Calculated properties

orthorhombic Sc5As4S (Immm, no. 71) by r2SCAN -> shear modulus G 65.2 GPa, Young's modulus 159 GPa, Poisson ratio (ν) 0.22, density 4.63 g cm⁻³, bulk modulus (K) 94.0 GPa, universal anisotropy 0.32
orthorhombic Bi12FeO20 (I222, no. 23) by r2SCAN+U -> shear modulus G 29.6 GPa, Young's modulus 76.3 GPa, Poisson ratio (ν) 0.29, density 9.02 g cm⁻³, bulk modulus (K) 60.0 GPa, universal anisotropy 0.91
orthorhombic CsMg2Zn2P3 (Pmmm, no. 47) by r2SCAN -> shear modulus G 25.2 GPa, Young's modulus 61.7 GPa, Poisson ratio (ν) 0.23, density 3.62 g cm⁻³, bulk modulus (K) 35.8 GPa, universal anisotropy 1.1
hexagonal Sr5V3O13 (P6_3/m, no. 176) by r2SCAN -> shear modulus G 32.1 GPa, Young's modulus 84.2 GPa, Poisson ratio (ν) 0.31, density 4.07 g cm⁻³, bulk modulus (K) 73.3 GPa, universal anisotropy 0.17
hexagonal CoRu3 (P-6m2, no. 187) by r2SCAN -> shear modulus G 163 GPa, Young's modulus 411 GPa
InTa3S6 (P63/mcm) by r2SCAN -> shear modulus G 27.0 GPa, Young's modulus 64.8 GPa, Poisson ratio (ν) 0.20, density 6.15 g cm⁻³, bulk modulus (K) 22.3 GPa, universal anisotropy 6.5
NaLi2In3Se3S3 (Cm) by r2SCAN+rVV10 -> shear modulus G 33 GPa, Young's modulus 80 GPa
rhombohedral HgBiAs (R3m, no. 160) by r2SCAN+rVV10 -> shear modulus G 10.3 GPa, Young's modulus 26.6 GPa, Poisson ratio (ν) 0.29, density 9.11 g cm⁻³, bulk modulus (K) 17.5 GPa, universal anisotropy 1.4
monoclinic La2Si2As2P3H (P2_1, no. 4) by PBEsol -> shear modulus G 40 GPa, Young's modulus 100 GPa
orthorhombic TiFeGe2 (Pbam, no. 55) by r2SCAN -> shear modulus G 78.8 GPa, Young's modulus 198 GPa, Poisson ratio (ν) 0.25, density 7.18 g cm⁻³, bulk modulus (K) 133 GPa, universal anisotropy 0.03
hexagonal Sc3Ir2In3 (P-62m, no. 189) by r2SCAN -> shear modulus G 49.4 GPa, Young's modulus 129 GPa, Poisson ratio (ν) 0.31, density 9.09 g cm⁻³, bulk modulus (K) 110 GPa, universal anisotropy 0.08
Ge2SeCl2 (R3m) by r2SCAN+D4 -> shear modulus G 10 GPa, Young's modulus 26 GPa
monoclinic Ti3CrCo4GeSi3 (Pm, no. 6) by r2SCAN -> shear modulus G 108 GPa, Young's modulus 267 GPa
R-manganese(IV) oxide by r2SCAN+U -> shear modulus G 84 GPa, Young's modulus 211 GPa
La2MnIr4Si3 (P-4m2) by r2SCAN -> shear modulus G 60.0 GPa, Young's modulus 161 GPa, Poisson ratio (ν) 0.34, density 11.1 g cm⁻³, bulk modulus (K) 166 GPa, universal anisotropy 0.33
stannite-type Cu2CdSnTe4 by r2SCAN -> shear modulus G 21 GPa, Young's modulus 54 GPa
Ir2B3 (P63/mmc) by r2SCAN -> shear modulus G 111 GPa, Young's modulus 297 GPa, Poisson ratio (ν) 0.34, density 13.6 g cm⁻³, bulk modulus (K) 288 GPa, universal anisotropy 1.4
rhombohedral Pt2TeSe (R3m, no. 160) by r2SCAN -> shear modulus G 25 GPa, Young's modulus 66 GPa
K4AuI3 (Cmmm) by r2SCAN+rVV10 -> shear modulus G 7 GPa, Young's modulus 18 GPa
Y2Mg2Pd3 (C2/m) by r2SCAN -> shear modulus G 25.3 GPa, Young's modulus 68.4 GPa, Poisson ratio (ν) 0.35, density 6.20 g cm⁻³, bulk modulus (K) 74.5 GPa, universal anisotropy 1.4
orthorhombic Zr2GaGe3 (Amm2, no. 38) by r2SCAN -> shear modulus G 82.2 GPa, Young's modulus 200 GPa, Poisson ratio (ν) 0.21, density 7.18 g cm⁻³, bulk modulus (K) 115 GPa, universal anisotropy 0.30
trigonal LaAgAu2Ga2 (P-3m1, no. 164) by r2SCAN -> shear modulus G 32.6 GPa, Young's modulus 87.8 GPa, Poisson ratio (ν) 0.35, density 10.5 g cm⁻³, bulk modulus (K) 93.2 GPa, universal anisotropy 0.54
tetragonal ZrSnSb (P4/nmm, no. 129) by r2SCAN -> shear modulus G 57.1 GPa, Young's modulus 142 GPa, Poisson ratio (ν) 0.25, density 7.65 g cm⁻³, bulk modulus (K) 93.3 GPa, universal anisotropy 0.51
tetragonal Fe4Co4Ni5 (I4/m, no. 87) by r2SCAN -> shear modulus G 83.8 GPa, Young's modulus 221 GPa, Poisson ratio (ν) 0.32, density 8.72 g cm⁻³, bulk modulus (K) 202 GPa, universal anisotropy 1.8